First-principles data

compound; symmetry; case; functional; remark; result
WTeO6; P6/mmm; +2.4% biaxial strain in the (11-20) plane; r2SCAN; -; strain perpendicular to the (11-20) plane -0.689 %
CdInIO6; P-31c; -; r2SCAN; -; effective mass of electrons 0.29 m₀
sodium yttrium ruthenium hydride (NaYRuH6); F-43m, No. 216; -; r2SCAN; -; formation energy from the elements -0.60 eV/atom
GaVO4; Cmmm; on the lattice of GaTaO4; HSE06; -; compression modulus 107 GPa
potassium lanthanum yttrium sulfide (K4La3YS8); R-3m, No. 166; -; r²SCAN+rVV10 shifted to the HSE06 gap; -; "direct-transition absorption onset at α = 1 × 10⁴ cm⁻¹ 3.66 eV; computed absorption onset energy minus bandgap 0.30 eV; direct-transition absorption onset at α = 10 × 10⁴ cm⁻¹ 3.86 eV; optical absorption coefficient for vertical transitions at a wavelength of 589 nm 0.00 per μm; maximum theoretical PV efficiency for a 0.5-micrometer-thick absorber (direct absorption only) 0.7 %"
Cu2Ga2SeS3; C2; -; r²SCAN+SOC; The undoped crystal's own electrons and holes change the coefficient by 10 μV/K or more up to 10¹⁸ per cm³ at 900 K, and the second set's often at heavier doping and lower temperature too. Those values hang on the gap, and on giving electrons and holes the same relaxation time. r2SCAN usually makes a gap too narrow. HSE06 gives these bands a gap of 1.93 eV; "intrinsic conductivity per unit relaxation time (σ/τ) along the best-conducting principal axis at T = 600 K 0.00014 ×10¹⁸ per Ω m s; intrinsic conductivity per unit relaxation time (σ/τ) along the best-conducting principal axis at T = 900 K 0.0088 ×10¹⁸ per Ω m s; undoped electrical conductivity normalised by relaxation time τ (second principal axis, 600 K) 0.00012 ×10¹⁸ per Ω m s; undoped electrical conductivity normalised by relaxation time τ (second principal axis, 900 K) 0.0083 ×10¹⁸ per Ω m s; relaxation-time-normalized conductivity at 600 K (undoped, third-highest principal value) 0.00012 ×10¹⁸ per Ω m s; relaxation-time-normalized conductivity at 900 K (undoped, third-highest principal value) 0.0078 ×10¹⁸ per Ω m s"
Hf-Ti-Pt compound HfTi2Pt9; P4/mmm, No. 123; -; r2SCAN; -; EFG Vzz (Ti) 0.00 ×10²¹ V/m²
FeO(O2)(SO4); P-1, No. 2; -; r²SCAN+rVV10; -; "plasma frequency 0.99 eV; vF,rms 1.14 ×10⁵ m/s; product of resistivity and mean free path 98.3 ×10⁻¹⁶ Ω m²; minimum unscreened plasma frequency 0.08 eV; largest principal plasma frequency 1.70 eV; product of bulk resistivity and mean free path (ρ0λ) along the optimal axis 35.3 ×10⁻¹⁶ Ω m²"
rhombohedral Ba2BiSbO6; -; -; r2SCAN; -; effective mass of electrons 0.37 m₀
calcium iridium platinum boride (Ca2Ir4PtB4); Fmmm, No. 69; -; r2SCAN; -; "closest Ir–B contact distance 2.11 Å; closest Pt–B contact distance 2.18 Å; closest Ca–B contact distance 3.03 Å"
Zr3PdPt2Zn3In3; Imm2, No. 44; -; r2SCAN; -; mean interatomic distance between palladium and its 8 nearest neighbouring atoms 2.859 Å
Pd-Al compound PdAl; P213, No. 198; Cu on the Al site, 1 in 16; r²SCAN+rVV10; -; mean density of states in a window of roughly ±0.4 eV centred on EF 0.320 states/eV per atom